Compound	Space group	System	Theory	Remark	Result
rhombohedral Sc4RhZn2Ga	R-3m	-	r2SCAN	-	volume-normalized absorption cross section of a small nanosphere in water (400–700 nm) 16 μm²/μm³; volume-normalized absorption cross section of a small nanosphere in water (700–1350 nm) 7.7 μm²/μm³
Y8MgNi2Al	Imm2	-	r2SCAN	-	Y 4d projected DOS at the Fermi level (states/eV per Y atom) 0.97; Ni 3d projected DOS at the Fermi level (states/eV per Ni atom) 0.32; Al 3p projected DOS at the Fermi level (states/eV per Al atom) 0.44
cubic Zr2C	-	-	r2SCAN	-	E_f -0.79 eV/atom
trigonal NaLi2AcP2	P-3m1	-1.5% isotropic strain within the (0001) plane	HISS+SOC	-	calculated smallest direct gap 1.965 eV
monoclinic Sr4Cu2Zn3	C2/m	-	r2SCAN	-	imaginary dielectric function ε2 (interband only) at 3 eV 4.5; imaginary dielectric function ε2 (interband only) at 5 eV 3.0
monoclinic BaAgN	C2/m	-	r2SCAN+rVV10	-	average Bader volume per Ag atom 26.9 Å³; average Bader volume per Ba atom 27.4 Å³; average Bader volume per N atom 15.6 Å³
monoclinic FeV2O6	C2/m	temp. 300 K	r2SCAN+U	-	κL,a 3.9 W/(m·K); phonon thermal conductivity along b 6.8 W/(m·K); κ_lat (c axis) 3.6 W/(m·K)
trigonal SnWMoS6	P3m1	-	PBEsol+SOC	-	D(E) averaged from about 0.2 eV below to about 0.2 eV above EF 0.273 states/eV per atom
interfacial Cl interstitial, NiSi2(001) on Si(001)	-	1.69×10¹⁴ atoms/cm²	HSE06	another sort of site lies lower; a lone dopant may differ; an idealized interface; the same calculation in r2SCAN failed its lab check	E_rel of an interstitial in bulk Si vs. the main interface site 1.87 eV; energy of an interstitial at the interface relative to the main interface site 0.00 eV; site preference energy for Si substitution in the interface, measured from the main interface site -0.39 eV; ΔE (main interface site → interstitial site in bulk NiSi2) 4.23 eV
tetragonal Y2Pt4ZnSi3	P-4m2	-	r2SCAN	-	real relative permittivity (n² − k²) at 633 nm -5.0; ε2 at 633 nm 12
tetragonal GdPt2AlSi	P4/nmm	-	r2SCAN	-	total DOS at the Fermi energy calculated with SOC 0.51 per eV per atom
tetragonal Y2Cu4Ga3Sn	P-4m2	-	r2SCAN	-	ħω_p (intraband, unscreened) 5.52 eV; minimum Drude plasma frequency over polarization directions 4.81 eV; lowest-energy plasmon 13.89 eV; negative of the ratio of the real to the imaginary part of the permittivity at 633 nm 0.43; solar absorptance of an opaque sample 37 %; visible transmittance T_vis at a film thickness of 10 nm 31 %
non-crystalline (HfO2)0.21(TeO2)0.79	-	-	r2SCAN	a learned potential made the glass	static dielectric constant 18.333
tetragonal HfAg3Zn12	P4/mmm	-	r2SCAN	-	reflectance (λ = 450 nm) 71 %; reflectance (λ = 550 nm) 70 %; reflectance (λ = 633 nm) 69 %; reflectance (λ = 650 nm) 71 %
monoclinic Cs2LiAgThO4	Cm	-	LDA	-	calculated smallest direct gap 2.875 eV
tetragonal MgC2	P4_2/mnm	electrons as charge carriers	r2SCAN+SOC	-	peak τ-scaled power factor σS²/τ at 300 K 3.5 ×10¹⁰ W/(m K² s); peak τ-scaled power factor σS²/τ at 600 K 9.8 ×10¹⁰ W/(m K² s); peak τ-scaled power factor σS²/τ at 900 K 18 ×10¹⁰ W/(m K² s)